Calculated properties

TaW (Cmm2) by PET-OMat-S (machine-learned potential) => unit cell volume (Z = 6) 205.2 Å³
Ti<sub>2</sub>Sn (P6<sub>3</sub>/mmc) by N12 => unit cell volume 106.1 Å³, number of formula units Z 2, volume per atom 17.68 Å³
WSO<sub>6</sub> (P4/mmm) by DFT (PBE) => unit cell volume 99.59 Å³, number of formula units Z 1
Al5InAsSb5 (Cm) by PET-OMAD-S (machine-learned potential) => unit cell volume (24 atoms) 691.1 Å³
Fr<sub>3</sub>YLu<sub>2</sub>S<sub>6</sub> (C2/m) by hybrid DFT (HSE06) => unit cell volume 698.6 Å³, number of formula units Z 2
KYBe2F8 (R32) by hybrid DFT (HSE06) => unit cell volume (hexagonal axes, Z = 3) 537.5 Å³, volume per atom 14.93 Å³
kotulskite (PdTe) (P63/mmc) by hybrid DFT (HSE06) => unit cell volume 85.29 Å³, number of atoms in the cell 4, volume per atom 21.32 Å³
NiAg<sub>2</sub>Sn<sub>4</sub> (C2/m) by r2SCAN+rVV10 => unit cell volume (Z = 2) 295.2 Å³
Ti2TaCu3 (P2/m) by HSE12+SOC => unit cell volume (6 atoms) 87.06 Å³, volume per atom 14.51 Å³
MnInOsO₆ (P4̄2₁m, no. 113) by DFT (r2SCAN) => unit cell volume (Z = 2) 196.7 Å³
InGa<sub>4</sub>BN<sub>6</sub> (P3m1) by MACE-MPA-0 (machine-learned potential) => unit cell volume (Z = 1) 136.1 Å³
Sc<sub>3</sub>InS<sub>6</sub> (R3) by PET-OMat-S (machine-learned potential) => unit cell volume (hexagonal axes) 652.3 Å³, number of atoms in the cell 30, volume per atom 21.74 Å³
CaPdNiP<sub>2</sub> (F222) by r2SCAN+rVV10 => unit cell volume 305.7 Å³, number of atoms in the cell 20
CoZn<sub>2</sub>In (P2<sub>1</sub>/c) by DFT (r2SCAN) => unit cell volume (16 atoms) 269.6 Å³, volume per atom 16.85 Å³
C<sub>12</sub>H<sub>6</sub>O<sub>4</sub>S<sub>2</sub> (P2<sub>1</sub>/c) by r2SCAN+rVV10 => unit cell volume (Z = 2) 507.4 Å³, volume per atom 10.57 Å³
Ti<sub>4</sub>IrZn<sub>3</sub> (P4/mmm) by DFT (r2SCAN) => unit cell volume 121.1 Å³, number of formula units Z 1